DFT results

rVV10 run on Al2NP [P-6m2] finished: unit-cell volume (Z = 1) = 84.89 Å³, volume per atom = 21.22 Å³
r²SCAN run on Ti2TaSi2 [P4/mbm] finished: unit cell volume = 152.1 Å³, number of formula units Z = 2
GGA-PBEsol run on Ta2NbC3 [C2/m, monoclinic] finished: cell volume = 263.2 Å³, number of formula units Z = 4
GGA-PBE run on Hg4Se3S [P-43m] finished: cell volume = 238.0 Å³, number of atoms in the cell = 8
SevenNet-0 (machine-learned potential) run on Mo5Cu [C2/m] finished: unit cell volume = 185.3 Å³, number of atoms in the cell = 12
GGA-PBE run on Cs [Fm-3m] finished: unit cell volume (4 atoms) = 469.9 Å³
r2SCAN+rVV10 run on Sc2GeTe4 [P2/m, monoclinic] finished: cell volume V = 203.3 Å³, number of formula units Z = 1, volume per atom = 29.05 Å³
MACE-MPA-0 (machine-learned potential) run on LiAgTa2O6 [R3] finished: unit cell volume (hexagonal axes) = 357.4 Å³, number of formula units Z = 3, volume per atom = 11.91 Å³
r²SCAN run on ZnWN2 [P63/mmc, hexagonal] finished: cell volume V = 78.64 Å³, number of atoms in the cell = 8
SCAN+rVV10 run on Ba2ZnO2Cl2 [C2/m, monoclinic] finished: cell volume = 318.5 Å³, number of atoms in the cell = 14
CHGNet 0.3.0 (machine-learned potential) run on Na2InBiI6 [R3] finished: unit-cell volume (hexagonal axes, Z = 3) = 1311 Å³
r2SCAN-L run on BaCa2PAs [P4mm, tetragonal] finished: unit-cell volume (5 atoms) = 178.8 Å³